Computed values

According to DFT (PBEsol), ordered Ta1.5Nb2.5W3 (Amm2) (remark: doubtful: it relaxed to a cell whose proportions differ from the given one's by over 8%) has a unit cell volume (28 atoms) of 464.8 Å³ and a volume per atom of 16.60 Å³.
According to rVV10, Zr4I4Br3Cl (P1) has a unit cell volume of 358.7 Å³, a number of formula units Z of 1 and a volume per atom of 29.89 Å³.
At the DFT (r2SCAN) level, PbSnWO6 (P-31c) shows a cell volume V (Z = 2) of 261.9 Å³.
At the DFT (r2SCAN) level, CaNiMn2O5 (P21/m) shows a volume of the unit cell of 188.5 Å³ and a number of atoms in the cell of 18.
At the PET-OMat-S (machine-learned potential) level, Ni5Pd3Au6Al2 (C2) shows a unit cell volume (32 atoms) of 468.9 Å³ and a volume per atom of 14.65 Å³.
According to SCAN, tetragonal tungsten monoboride has a unit-cell volume of 163.5 Å³ and a number of formula units Z of 8.
At the GFN1-xTB (tight binding) level, Sn3GeSi2 (I-4m2) shows a unit cell volume of 333.0 Å³ and a number of atoms in the cell of 12.
According to MACE-MPA-0 (machine-learned potential), ScMg2TaO6 (Fm-3m) has a volume of the unit cell (40 atoms) of 518.6 Å³.
According to DFT (r2SCAN), Na3Cd4F12 (Im-3) has a unit cell volume (38 atoms) of 575.3 Å³.
According to DFT (PBEsol), T1-phase NaNbO3 (Cmcm) has a conventional cell volume (Z = 8) of 470.8 Å³.
At the DFT (PBEsol) level, lead dioxide (C2/m) shows a unit cell volume (Z = 6) of 266.0 Å³ and a volume per atom of 14.78 Å³.
At the DFT (r2SCAN) level, Mg2Ti4CN (P-3m1) shows a cell volume of 120.3 Å³, a number of formula units Z of 1 and a volume per atom of 15.03 Å³.
At the r2SCAN+rVV10 level, Na4SnSe4 (P-421c) shows a unit cell volume (18 atoms) of 475.4 Å³.
According to DFT (r2SCAN), Rb2Cd2SSe2 (C2/m) has a cell volume of 442.0 Å³ and a number of formula units Z of 2.
According to DFT (r2SCAN), WC-type molybdenum mononitride has a unit cell volume of 20.16 Å³, a number of formula units Z of 1 and a volume per atom of 10.08 Å³.
At the r2SCAN+rVV10 level, K2TlBiCl6 (Fm-3m) shows a unit cell volume (40 atoms) of 1433 Å³.
According to hybrid DFT (HSE06), pyrochlore calcium pyroantimonate has a cell volume V of 1104 Å³, a number of formula units Z of 8 and a volume per atom of 12.54 Å³.
At the DFT (r2SCAN) level, HfTi4Mn (C2/m) shows a conventional cell volume (Z = 2) of 199.4 Å³.
According to hybrid DFT (HSE06), La2Rh4FeSb3 (P-4m2) has a conventional cell volume (Z = 1) of 206.6 Å³.
At the r2SCAN+rVV10 level, KAtBr4 (I4/mcm) shows a volume of the conventional unit cell of 879.6 Å³ and a number of atoms in the cell of 24.
According to PBE+U, Ba4Co2In2O9 (Fmmm) has a unit cell volume (68 atoms) of 1163 Å³ and a volume per atom of 17.10 Å³.
At the DFT (r2SCAN) level, BaAu2Si2 (I4/mmm) shows a unit cell volume (Z = 2) of 212.7 Å³.
At the DFT (r2SCAN) level, Ti5WMn4 (P4/mmm) shows a unit cell volume (Z = 1) of 151.2 Å³.
At the DFT (r2SCAN) level, Mg3Ag4Ga4 (C2/m) shows a cell volume of 391.4 Å³ and a number of atoms in the cell of 22.
According to DFT (PBEsol), NaLaSi4 (Pmmm) has a unit cell volume (Z = 1) of 124.7 Å³.
At the PET-OMat-S (machine-learned potential) level, beta-germanium telluride shows a unit cell volume (8 atoms) of 216.1 Å³.
At the PET-MAD-S 1.6 (machine-learned potential) level, WSiC2 (R3m) shows a volume of the conventional unit cell (hexagonal axes) of 136.8 Å³ and a number of formula units Z of 3.
At the DFT (PBEsol) level, Cs2CdSnTeSe3 (Cm) shows a unit cell volume of 541.7 Å³, a number of formula units Z of 2 and a volume per atom of 33.86 Å³.
According to DFT (PBEsol), K3Mo2O7Cl (P63/mmc) has a volume of the conventional unit cell (Z = 2) of 472.0 Å³ and a volume per atom of 18.16 Å³.
At the DFT (r2SCAN) level, potassium hexafluororuthenate(V) (R-3m) shows a conventional cell volume (hexagonal axes, 24 atoms) of 357.6 Å³ and a volume per atom of 14.90 Å³.
According to DFT (PBEsol), bismuth arsenate (I-4) has a cell volume of 283.1 Å³ and a number of formula units Z of 2.
At the DFT (r2SCAN) level, GePb3C3Sn (Amm2) shows a unit cell volume of 336.4 Å³ and a number of atoms in the cell of 16.